First-principles data

Task: estimate the r2SCAN+rVV10 and r2SCAN result for BaCaZnP2 (Cmc21, no. 36).
Answer: position of the strongest infrared absorption band 250 cm^-1, IR intensity of the most intense mode 808 km/mol, combined IR intensity of all vibrational modes 2556 km/mol and highest polar longitudinal optical phonon frequency 323 cm^-1

Q: What does r2SCAN give for a random alloy of Y5.333In0.667WO12 (R-3)?
A: The average volume per atom is 13.4 Å^3/atom.

Task: estimate the r2SCAN+rVV10 result for Rb2Ga2Sb2Se (C2/m, no. 12).
Answer: nearest-neighbour bond length d(Ga–Se) 2.46 angstrom, nearest-neighbour bond length d(Ga–Sb) 2.69 angstrom and nearest-neighbour bond length d(Rb–Se) 3.32 angstrom

Q: What does r2SCAN + SOC give for conduction electrons in Cu2HgGeTeS3 (Cm, no. 8) (remark: The undoped crystal's own electrons and holes change the coefficient by 10 μV/K or more up to 10¹⁹ per cm³ at 600 K and up to 10¹⁹ at 900 K, and the second set's often at heavier doping and lower temperature too. Those values hang on the gap, and on giving electrons and holes the same relaxation time. r2SCAN usually makes a gap too narrow. HSE06 gives these bands a gap of 0.80 eV)?
A: The Seebeck coefficient at 600 K and a carrier concentration of 1e+18 cm⁻³ is -151 μV/K, the Seebeck coefficient at 600 K and a carrier concentration of 1e+19 cm⁻³ is -175 μV/K and the Seebeck coefficient at 600 K and a carrier concentration of 1e+20 cm⁻³ is -90 μV/K.

Q: What does r2SCAN give for Sc6C2O (C2/m)?
A: The number of electrons outside the atoms per formula unit is 0.62.

Q: What does r2SCAN give for Ir2P/CdTe(110)?
A: The specific interfacial energy is 0.88 J/m2.

Task: estimate the HSE06 + SOC result for a SiGe (78.125% Ge)/SiGe (65.625% Ge) heterostructure, coherently strained to (001)-oriented Ge.
Answer: CBO (Si0.34375Ge0.65625 relative to Si0.21875Ge0.78125) -0.142 eV, VBO (Si0.21875Ge0.78125 relative to Si0.34375Ge0.65625) 0.067 eV, calculated bandgap of Si0.21875Ge0.78125 0.813 eV and calculated bandgap of Si0.34375Ge0.65625 0.737 eV

Q: What does r2SCAN give for Y2PtSe (R-3m)?
A: The unscreened Drude plasma frequency ħω_p is 3.48 eV, the minimum unscreened plasma energy over polarizations is 3.43 eV, the lowest volume plasmon energy Ep is 11.88 eV, the Q_LSP (−ε′/ε″) at 633 nm is 0.16, the αs (opaque sample) is 56 % and the daylight transmission at 10 nm thickness is 63 %.

Task: estimate the r2SCAN+rVV10 result for K2Zr3Cl9 (C2/m, no. 12).
Answer: net spin moment 0.14 μB/atom

Task: estimate the r2SCAN result for HfRh6Ge3P (P-6m2, no. 187).
Answer: abs. cross section per particle volume (small sphere in water, 400–700 nm) 12 μm²/μm³ and abs. cross section per particle volume (small sphere in water, 700–1350 nm) 4.0 μm²/μm³

Task: estimate the r2SCAN result for Sr2RhHfO6 (Fm-3m, no. 225).
Answer: shear modulus 95.2 GPa, Young's modulus of elasticity 243 GPa, Poisson ratio (ν) 0.28, density ρ 7.12 g/cm^3, incompressibility K 182 GPa and universal anisotropy 0.43

Task: estimate the r2SCAN + SOC result for Cs2N2S (C2/c).
Answer: r2SCAN gap with SOC 1.34 eV

Q: What does r2SCAN give for Ti3FeNi12 (P4/mmm, no. 123)?
A: The net spin moment is 0.00 μB/atom.

Task: estimate the r2SCAN result for LaCuSb (P-6m2, no. 187).
Answer: lowest q = 0 optical phonon frequency ν_opt (minus sign if imaginary) 41.58 cm^-1

Q: What does r2SCAN give for CeTeO5 (C2/c, no. 15)?
A: The number of electrons in occupied 5p states per Te atom is 1.2, the centre of gravity of the occupied Te 5p states with respect to the top of the valence band is -5.46 eV, the number of electrons in occupied 2p states per O atom is 4.8 and the centre of gravity of the occupied O 2p states with respect to the top of the valence band is -2.34 eV.

Q: What does r2SCAN+rVV10, harmonic give for RaPrCuS3 (Cmcm, no. 63)?
A: The lowest zone-center optical phonon frequency from r2SCAN (imaginary modes shown as negative) is 52 cm^-1, the highest optical phonon frequency at the Gamma point calculated with r2SCAN without LO/TO splitting is 330 cm^-1, the ω_min at cell-doubling q-points (r2SCAN, negative if imaginary) is -9 cm^-1, the largest-magnitude imaginary frequency in the r2SCAN phonon spectrum (shown as negative, 0 if none) is -9 cm^-1 and the highest lattice vibrational frequency from the r2SCAN meta-GGA is 331 cm^-1.

Q: What does an optimally tuned hybrid with spin-orbit coupling give for MgBe3Po2Te2 (P-4m2, no. 115)?
A: The calculated Eg is 2.16 eV.

Q: What does BLYP give for BaAgPSe4 (I-4, no. 82) (remark: doubtful)?
A: The directionally averaged hole effective mass (harmonic mean) is 1.952 m_0.

Task: estimate the r2SCAN result for NiPd2Pt (P4/mmm, no. 123).
Answer: DOS at the Fermi level (SOC included) 0.88 per eV per atom

Task: estimate the r2SCAN result for Ni2Si (Pmmn, no. 59).
Answer: average volume of nickel atoms by Bader partitioning 10.8 Å^3 and average volume of silicon atoms by Bader partitioning 10.8 Å^3

Q: What does r2SCAN+U give for PaPu6O12 (R-3, no. 148)?
A: The resistivity–mean free path product along the worst axis is 367 ×10⁻¹⁶ Ω m² and the current spin polarisation P is 100 %.

Task: estimate the r2SCAN result for WCr3B4 (Imm2, no. 44).
Answer: W 5d partial density of states at the Fermi level per eV per W atom 0.29, Cr 3d partial density of states at the Fermi level per eV per Cr atom 0.69 and B 2p partial density of states at the Fermi level per eV per B atom 0.060

Q: What does r2SCAN give for Zr4Ru3Cu (Pmmm, no. 47)?
A: The C44 is 41.2 GPa, the C55 is 62.8 GPa and the C66 is 64.2 GPa.

Q: What does r2SCAN+rVV10 give for Fm-3m RbH(100) on I4mm Pb2ZrTiO6(110) [perovskite (100)]?
A: The interface separation energy is 1.62 J/m2, the shortest interatomic distance across the interface is 1.98 angstrom and the dipole potential step across the interface is -1.77 eV.